{"compound": "FeRu4Al3", "space_group": "P4/mmm", "method": "DFT (r2SCAN)", "ΔE_f [eV/atom]": -0.6}
{"compound": "wallisite (TlPbCuAs₂S₅)", "method": "DFT (r2SCAN)", "ΔE_f [eV/atom]": -0.4}
{"compound": "GaAl2BN4", "space_group": "R3m", "method": "DFT (r2SCAN)", "ΔE_f [eV/atom]": -1.0}
{"compound": "SrO₄", "space_group": "P2/m", "method": "RPA@r2SCAN", "remark": "doubtful: a missing or small moment may come from starting with too little spin, or none", "ΔE_f [eV/atom]": -1.0}
{"compound": "La₂YP₃", "space_group": "I4/mmm", "method": "r2SCAN+rVV10", "ΔE_f [eV/atom]": -1.8}
{"compound": "β-KBH₄", "system": "at the r2SCAN geometry", "measured": "KBH4 (Fm-3m): formation enthalpy = -227.4 kJ/mol (298 K)", "method": "RPA", "ΔE_f [eV/atom]": -0.4}
{"compound": "In₂GeSe₄", "space_group": "C2/m", "method": "r2SCAN+rVV10", "ΔE_f [eV/atom]": -0.5}
{"compound": "Zr3Zn11", "space_group": "Immm", "method": "DFT (r2SCAN)", "ΔE_f [eV/atom]": -0.3}
{"compound": "K₃HTe", "space_group": "Pm-3m", "method": "r2SCAN+rVV10", "ΔE_f [eV/atom]": -0.9}
{"compound": "ScRh₄ZnIn₂", "space_group": "P4/mmm", "method": "DFT (r2SCAN)", "ΔE_f [eV/atom]": -0.7}
{"compound": "In₆AsP₅", "space_group": "P31m", "method": "r2SCAN+rVV10", "ΔE_f [eV/atom]": -0.3}
{"compound": "rock-salt FeH", "method": "DFT (r2SCAN)", "ΔE_f [eV/atom]": 0.1}
{"compound": "C₁₆H₁₂Br₂CuN₄", "space_group": "P-1", "method": "r2SCAN+rVV10", "ΔE_f [eV/atom]": 0.0}
{"compound": "CuLa₂N₂", "space_group": "I4/mmm", "method": "r2SCAN+D3(BJ)", "ΔE_f [eV/atom]": -1.3}
{"compound": "YMg₂Zn₄", "space_group": "Immm", "method": "DFT (r2SCAN)", "ΔE_f [eV/atom]": -0.2}
{"compound": "Sc2HfS4", "space_group": "Cmmm", "method": "DFT (r2SCAN)", "ΔE_f [eV/atom]": -2.1}